Q: What does DFT (r2SCAN) give for D023 ZrAl$_3$ (I4/mmm)?
A: The unit cell volume is 275.2 Å³, the number of atoms in the cell is 16 and the volume per atom is 17.20 Å³.

Q: What does DFT (r2SCAN) give for Ca$_2$Ni$_7$AlP$_3$ (I$\bar{4}$m2)?
A: The unit cell volume is 355.9 Å³, the number of atoms in the cell is 26 and the volume per atom is 13.69 Å³.

Task: estimate the r2SCAN+rVV10 result for Tl$_2$TeBr (Cmcm).
Answer: unit cell volume (Z = 4) 526.4 Å³ and volume per atom 32.90 Å³

Q: What does r2SCAN+rVV10 give for RbK2ScI6 (R3, No. 146)?
A: The unit cell volume (hexagonal axes) is 1362 Å³ and the number of formula units Z is 3.

Q: What does revTPSS give for TaHfC$_2$ (P$\bar{3}$m1)?
A: The unit cell volume (Z = 1) is 49.15 Å³.

Q: What does DFT (r2SCAN) give for Au2AgZn (Pm)?
A: The unit cell volume (Z = 1) is 66.70 Å³.

Q: What does EAM (force field) give for WMo (P2$_1$/m)?
A: The unit cell volume is 63.38 Å³, the number of formula units Z is 2 and the volume per atom is 15.84 Å³.

Q: What does WC give for Sn3STe2 (P-3m1)?
A: The unit cell volume (6 atoms) is 173.9 Å³ and the volume per atom is 28.98 Å³.

Q: What does DFT (r2SCAN) give for CoNi3Cu2 (P-3m1)?
A: The unit cell volume is 130.8 Å³ and the number of formula units Z is 2.

Task: estimate the DFT-LDA result for Hf$_3$Pb (P6$_3$/mmc).
Answer: unit cell volume (8 atoms) 166.7 Å³

Task: estimate the PET-OMAD-S (machine-learned potential) result for RbI$_2$ (I4/mmm).
Answer: unit cell volume 566.7 Å³ and number of formula units Z 4

Q: What does MS0 give for Zr2WNi (P4/mmm)?
A: The unit cell volume (Z = 1) is 69.51 Å³.

Q: What does RPBE give for tetragonal TlInTe$_2$ (I4/mcm)?
A: The unit cell volume (16 atoms) is 605.6 Å³ and the volume per atom is 37.85 Å³.

Q: What does mBEEF give for NiRu (Pm-3m)?
A: The unit cell volume (Z = 1) is 23.73 Å³.

Q: What does DFT (r2SCAN) give for Ta2NiAl3 (R-3m)?
A: The unit cell volume (hexagonal axes, 18 atoms) is 263.0 Å³.

Task: estimate the MACE-MPA-0 (machine-learned potential) result for LiAlO$_2$ (R$\bar{3}$m).
Answer: unit cell volume (hexagonal axes) 120.5 Å³, number of atoms in the cell 12 and volume per atom 10.04 Å³